Calculations on alpha-Nb₂C (Pnma) with DFT (PBE) yield a conventional cell volume (12 atoms) of 169.6 Å³.
With DFT (r2SCAN), we obtain for monoclinic K₃CaHP₂O₈ (C2/m) a unit cell volume of 417.3 Å³, a number of atoms in the cell of 30 and a volume per atom of 13.91 Å³.
Calculations on cubic MgTi₃N (Pm-3m) with DFT (r2SCAN) yield a cell volume of 72.95 Å³ and a number of formula units Z of 1.
Calculations on orthorhombic NaNbV₂O₈ (Pmmn) with PBE+U yield a conventional cell volume (Z = 2) of 321.8 Å³.
With DFT (PBE), we obtain for tetragonal YCr₄Fe₈ (I4/mmm) a cell volume V of 323.4 Å³ and a number of atoms in the cell of 26.
With r2SCAN+SOC, we obtain for hexagonal La₂PdCuGe₂ (P-6m2) a cell volume V (Z = 1) of 136.1 Å³ and a volume per atom of 22.69 Å³.
With DFT (PBEsol), we obtain for Ca6AuSiN2 (Fm-3m) a volume of the conventional unit cell (40 atoms) of 862.1 Å³.
With DFT (PBEsol), we obtain for Ba4RuAu (C2/m) a unit cell volume (12 atoms) of 491.8 Å³ and a volume per atom of 40.99 Å³.
Calculations on SrLaS2F (P4/nmm) with DFT (r2SCAN) yield a volume of the unit cell (Z = 2) of 243.0 Å³.
Calculations on rhombohedral CaLa₃Pd₈ (R3m) with DFT (r2SCAN) yield a volume of the unit cell (hexagonal axes, 36 atoms) of 709.2 Å³.
With PBE+D4, we obtain for cubic Ba₄As₃ (I-43d) a volume of the conventional unit cell of 1000 Å³, a number of atoms in the cell of 28 and a volume per atom of 35.72 Å³.
With DFT (r2SCAN), we obtain for hcp Sc (P63/mmc) a unit-cell volume (2 atoms) of 49.90 Å³.